DFT results

r2SCAN+rVV10 predicts that hexagonal MoB2Te4 (No. 187) has a total spin moment of 0.00 μB/formula unit.